DFT results

Task: estimate the r2SCAN+U shifted to the HSE06 gap result for CrHfVO6 (P42nm, no. 102).
Answer: refractive index at 589 nm (E ⊥ c) 2.99 and refractive index n in the crystallographic c direction at λ = 589 nm 3.12

Task: estimate the MACE-MPA-0 (machine-learned potential) result for V3Mo3Si2 (R32).
Answer: atomic volume 13.9 Å³/atom

Task: estimate the GGA-PBEsol result for InAl4BSb6 (P3m1, no. 156).
Answer: lowest optical-branch frequency at the BZ center (negative for an imaginary mode) 26.70 cm^-1

Q: What does r²SCAN give for Pb3Cu3(PO4)4 (C2/c, no. 15)?
A: The stiffness matrix element C46 is -10.3 GPa.

Task: estimate the r²SCAN result for ZrB2 deposited on β-Ga2O3(-201).
Answer: interfacial energy σ -1.23 J/m2

Q: What does r²SCAN give for CaCu5-type YNi5?
A: The μ_0M is 0.28 T and the spin polarization P at the Fermi energy is -52 %.

Task: estimate the r2SCAN+U result for Ag2MnCl6 (P21/c, no. 14).
Answer: Ag 4d electron count per atom (filled states) 9.7, silver 4d band centre (filled states only, Fermi level at zero) -2.78 eV, Mn 3d electron count per atom (filled states) 5.1, manganese 3d band centre (filled states only, Fermi level at zero) -4.34 eV, Cl 3p electron count per atom (filled states) 5.5 and chlorine 3p band centre (filled states only, Fermi level at zero) -2.84 eV

Task: estimate the r2SCAN+rVV10 result for C8H7F3O (P212121).
Answer: a-axis electron effective mass 1.5 m0, conduction-band effective mass along b 3.5 m0 and conduction-band effective mass along c 10 m0